DFT (r2SCAN) gives Sr₂Au₂Sn intermetallic [Immm] an interband ε2 (3 eV) of 5.5 and an interband ε2 (5 eV) of 5.2.